Simulation summary

| compound | symmetry | theory | volume [Å³/atom] |
|---|---|---|---|
| Ti3Co2Ni2Zn | Cm | MACE-MPA-0 (machine-learned potential) | 13.0 |
| CdTiSO6 | No. 149 | HSE06 | 10.8 |
| AgZn5 | No. 65 | HSE12s | 15.6 |
| TlPbIn2Br6 | R3 | r2SCAN+rVV10 | 36.4 |